{"formula": "In3Pt12W", "sg": "No. 123", "xc": "r²SCAN", "formation energy relative to the convex hull [meV per atom]": 0.0, "cohesion energy [eV atom⁻¹]": 5.62, "density of states at the Fermi level [per eV per atom]": 0.50, "unenhanced Sommerfeld coefficient γ [mJ/(mol K²)]": 18.9, "crystallographic density D_x [g cm⁻³]": 18.65, "formation energy per atom including spin-orbit coupling [eV atom⁻¹]": -0.378}
{"formula": "ScMg2In4", "sg": "Cmmm", "xc": "r²SCAN", "formation energy relative to the convex hull [meV per atom]": 65, "cohesion energy [eV atom⁻¹]": 2.67, "density of states at the Fermi level [per eV per atom]": 0.38, "unenhanced Sommerfeld coefficient γ [mJ/(mol K²)]": 6.37, "crystallographic density D_x [g cm⁻³]": 5.38}
{"formula": "RhScZr", "sg": "No. 63", "xc": "r²SCAN", "formation energy relative to the convex hull [meV per atom]": 67, "cohesion energy [eV atom⁻¹]": 5.70, "density of states at the Fermi level [per eV per atom]": 0.68, "unenhanced Sommerfeld coefficient γ [mJ/(mol K²)]": 4.83, "crystallographic density D_x [g cm⁻³]": 6.97}
{"formula": "Hf2IrNi", "sg": "No. 11", "xc": "r²SCAN", "formation energy relative to the convex hull [meV per atom]": 0.0, "cohesion energy [eV atom⁻¹]": 6.90, "density of states at the Fermi level [per eV per atom]": 0.62, "unenhanced Sommerfeld coefficient γ [mJ/(mol K²)]": 5.84, "crystallographic density D_x [g cm⁻³]": 14.8, "formation energy per atom including spin-orbit coupling [eV atom⁻¹]": -0.783}
{"formula": "Ba2BiGe3Pd4", "sg": "No. 115", "xc": "r²SCAN", "formation energy relative to the convex hull [meV per atom]": 79, "cohesion energy [eV atom⁻¹]": 4.09, "density of states at the Fermi level [per eV per atom]": 0.51, "unenhanced Sommerfeld coefficient γ [mJ/(mol K²)]": 12.0, "crystallographic density D_x [g cm⁻³]": 8.36, "formation energy per atom including spin-orbit coupling [eV atom⁻¹]": -0.646}
{"formula": "MgPdYZn", "sg": "No. 216", "xc": "r²SCAN", "formation energy relative to the convex hull [meV per atom]": 64, "cohesion energy [eV atom⁻¹]": 3.40, "density of states at the Fermi level [per eV per atom]": 0.56, "unenhanced Sommerfeld coefficient γ [mJ/(mol K²)]": 5.24, "crystallographic density D_x [g cm⁻³]": 6.12}
{"formula": "O8S2Sb", "sg": "No. 164", "xc": "r2SCAN+rVV10", "formation energy relative to the convex hull [meV per atom]": 101, "cohesion energy [eV atom⁻¹]": 4.12, "density of states at the Fermi level [per eV per atom]": 0.18, "unenhanced Sommerfeld coefficient γ [mJ/(mol K²)]": 4.6, "crystallographic density D_x [g cm⁻³]": 3.60, "formation energy per atom including spin-orbit coupling [eV atom⁻¹]": -1.226}
{"formula": "EuGdLiTe3", "sg": "No. 12", "xc": "r2SCAN+rVV10", "formation energy relative to the convex hull [meV per atom]": 26, "cohesion energy [eV atom⁻¹]": 4.27, "density of states at the Fermi level [per eV per atom]": 0.19, "unenhanced Sommerfeld coefficient γ [mJ/(mol K²)]": 2.70, "crystallographic density D_x [g cm⁻³]": 6.30, "formation energy per atom including spin-orbit coupling [eV atom⁻¹]": -1.625}